CoCu₅Pd₃ (Imm2) by TASK (remark: another spin order may be lower) -> net magnetic moment 2.33 μB/formula unit